Simulation summary

orthorhombic YScSe<sub>3</sub> in Pnma was studied in DFT-r2SCAN (remark: without LO-TO splitting), where its highest zone-center phonon frequency equals 279 cm⁻¹.
hexagonal Ba<sub>2</sub>Zn<sub>2</sub>As<sub>2</sub>O in P6<sub>3</sub>/mmc was studied in DFT-r2SCAN (remark: without LO-TO splitting), where its highest zone-center phonon frequency equals 457 cm⁻¹.
C16H20MnN8O6 in P-1 was studied in DFT-HSE06, where its theoretical band gap equals 1.84 eV.
Within r²SCAN shifted to the HSE06 gap, tetragonal SrEuTiO<sub>4</sub> in I4mm is found to have a theoretical onset above band gap of 0.14 eV, an onset of direct absorption at 10 per μm of 0.89 eV, a direct absorption at 589 nm of 8.1 per μm and an efficiency of an ideal solar cell 0.5 μm thick by direct absorption of 19.7 %.
cubic NdP in Fm-3m was studied in DFT-r2SCAN, where its states at the Fermi level equals 0.082 per eV per atom.
cubic MgNi<sub>3</sub>C in Pm-3m was studied in DFT-r2SCAN, where its rms displacement along one axis at 298 K (Mg) equals 0.099 Å, its rms displacement along one axis at 298 K (Ni) equals 0.106 Å and its rms displacement along one axis at 298 K (C) equals 0.072 Å.
hexagonal Sc<sub>2</sub>AsSe in P6<sub>3</sub>/mmc was studied in DFT-r2SCAN, where its interband ε2 (3 eV) equals 7.2 and its interband ε2 (5 eV) equals 9.7.
Within DFT-r2SCAN, orthorhombic Ce in Cmcm is found to have an elastic constant (C11) of 77.2 GPa, an elastic constant (C12) of 20.1 GPa, an elastic constant (C13) of 8.6 GPa, an elastic constant (C22) of 77.2 GPa, an elastic constant (C23) of 39.2 GPa and an elastic constant (C33) of 136 GPa.
Zr<sub>61</sub>W<sub>39</sub> glass was studied in DFT-r2SCAN (remark: a learned potential made the glass; some cells are partly ordered; this method failed its lab check), where its total thermal conductivity (600 K) equals 10.8 W/(m K).
monoclinic SrLa<sub>2</sub>IrO<sub>6</sub> in P2<sub>1</sub>/c was studied in DFT-r2SCAN, where its energy above hull equals 75 meV/atom, its cohesive energy equals 6.08 eV/atom, its density equals 7.43 g/cm³ and its formation energy with spin-orbit coupling equals -2.714 eV/atom.
triclinic Co<sub>6</sub>Pd<sub>5</sub> in P-1 (spin-restricted) was studied in DFT-r2SCAN, where its formation energy equals 0.49 eV per atom.
orthorhombic ZrFe in Cmcm (double counting: fixed, bands: r2scan, kelvin: 600) was studied in r²SCAN+DMFT at 600 K with a fixed double counting, paramagnetic, where its paramagnet's gap by DMFT equals 0.0 eV, its paramagnet's largest lasting local moment along one axis by DMFT equals 0.52 μB and its largest instantaneous local moment along one axis by DMFT equals 1.85 μB.
Within r²SCAN+rVV10, monoclinic KMgNpTe<sub>3</sub> in P2<sub>1</sub>/m is found to have a cohesive energy of 3.78 eV/atom, a density of 5.16 g/cm³ and a formation energy with spin-orbit coupling of -1.183 eV/atom.
Sr(10-11) (P6<sub>3</sub>/mmc) deposited on FeSe<sub>2</sub>(101) (Pnnm) was studied in r²SCAN+rVV10, where its shortest distance across equals 2.84 Å and its interface dipole equals -2.15 eV.
Within r²SCAN+rVV10, orthorhombic Mg<sub>3</sub>MnTe<sub>4</sub> in Pmn2<sub>1</sub> is found to have a bulk modulus of 40 GPa.
Experiment gives ScN (rock-salt, Fm-3m) a smallest direct gap of 2.1 eV. ScN in P42/mnm was studied in HSEsol, where its theoretical smallest direct gap equals 3.379 eV and its hole mass (harmonic mean over directions) equals 1.838 m_e.
In the lab, Fe2B (I4/mcm) shows a formation enthalpy of -71.13 kJ/mol (298 K). tetragonal Fe<sub>2</sub>B was studied in DFT-PBEsol, where its formation energy equals -0.35 eV per atom.
Within DFT-r2SCAN, monoclinic Zr<sub>3</sub>Zn<sub>4</sub>Ga<sub>2</sub> in C2/m (remark: metallic, and in good metals electrons carry most of the heat) is found to have a bulk over shear modulus of 1.40, a longitudinal sound speed of 5.66 km/s, a transverse sound speed of 3.42 km/s, a mean sound speed of 3.78 km/s, a Debye temperature of 437 K and a minimum lattice thermal conductivity of 1.0 W/(m K).
The carbon–chlorine complex (C<sub>O</sub>–Cl<sub>O</sub>) in monoclinic ZrO<sub>2</sub> in P2<sub>1</sub>/c was studied in DFT-HSE06 (remark: the host may rearrange around C_O–Cl_O(+7); C_O–Cl_O(+7) may not be converged; a level of C_O–Cl_O may be missing), where its transition level above valence band (+7/+4) equals 2.47 eV and its transition level below conduction band (+7/+4) equals 2.74 eV.
Within r²SCAN+U, monoclinic Rb<sub>2</sub>Mn(HPO<sub>4</sub>)(H<sub>2</sub>PO<sub>4</sub>)F<sub>2</sub> in P2<sub>1</sub> is found to have a volume of 12.6 Å³ per atom.
Experiment gives Tb (P63/mmc) a bulk modulus of 39.9 GPa (α, hcp, isothermal). α-Tb was studied in DFT-r2SCAN, where its bulk modulus equals 41 GPa.
amorphous Si75Zr25 oxynitride with 70% N was studied in r²SCAN+rVV10 (remark: a learned potential made the glass), where its density equals 3.673 g/cm³, its Young's modulus equals 173.458 GPa, its mean coordination of the cations equals 4.444, its mean bond length equals 1.866 Å and its formation energy equals -1.739 eV/atom.
Within DFT-r2SCAN, orthorhombic Cu<sub>2</sub>Au<sub>7</sub>Al<sub>2</sub> in Immm is found to have a colour CIELAB (L*) of 85, a colour CIELAB (a*) of 1, a colour CIELAB (b*) of 15 and a colour CIELAB (C*) of 15.
hexagonal NbMoSi in P-62m was studied in DFT-r2SCAN, where its formation energy equals -0.59 eV per atom.